First-principles data

* C2H4LiNaO5 (space group P-1): HSE06 calculated band gap 6.53 eV
* sodium tetratellurite (space group P-1): HSE06 calculated band gap 4.25 eV
* titanite-type CaSi2O5 (space group C2/c): RPBE calculated band gap 4.66 eV
* HfSe (space group P4/nmm): r2SCAN calculated band gap 0.00 eV
* CIN (space group R3m), at 3 GPa: HSE12 calculated band gap 5.67 eV
* cubic hafnium(IV) nitride: GW (G₀W₀@r2SCAN) calculated band gap 1.92 eV [expt.: band gap = 1.8 eV (cubic (c-Hf3N4))]
* YMgInTe3 (space group Cmcm): HSE06 calculated band gap 1.63 eV
* Sr4CoSbO8 (space group Cmmm): r2SCAN+U+rVV10 calculated band gap 1.82 eV
* ScNi2Al (space group P63/mmc): HSE06 calculated band gap 0.00 eV
* BaLa2Se4 (space group Fd-3m): HSE06 calculated band gap 3.02 eV
* ZrSnS4 (space group C2/m): HSE06 calculated band gap 0.85 eV
* ordered In0.5Ga0.5S (space group Pmn21): HSE06 calculated band gap 2.14 eV
* MgAuGa (space group F-43m): HSE06 calculated band gap 0.00 eV
* V4InC2Sb (space group P-6m2): HISS calculated band gap 0.00 eV
* TlBe2CrF8 (space group R-3): HSE06 calculated band gap 5.01 eV
* Sr2ZnN2 (space group I4/mmm): HSE06 calculated band gap 1.67 eV
* Na2Li2TiS2O2 (space group C2/m): WC (remark: doubtful: the gap is so narrow that the bands may be crossed or inverted) calculated band gap 0.11 eV
* ZrTa2Nb3(110) surface (space group P4/mmm), film thickness 9.3 Å: r2SCAN calculated band gap 0.00 eV
* cesium zinc phosphate (space group Pna21): r2SCAN calculated band gap 4.77 eV
* Mg2HfO4 (space group C2/m), under biaxial strain of -2.25% in the (100) plane: r2SCAN50 calculated band gap 8.90 eV
* Hf3Sc2Zn (space group P4/mmm): r2SCAN+SOC calculated band gap 0.00 eV
* Li2TeCl6 (space group P-31m): HSE06 calculated band gap 3.43 eV
* ordered Ga0.6Al0.4As (space group I-4m2), uniaxial strain ε = +1.5% along [100]: r2SCAN calculated band gap 1.34 eV [expt.: Ga0.6Al0.4As (alloy, F-43m): band gap = 1.92 eV (film, 296 K, band-edge photoluminescence peak energy, composition by AES)]
* chalcopyrite BeSiAs2 (space group I-42d): DD-r2SCANH with spin-orbit coupling calculated band gap 1.69 eV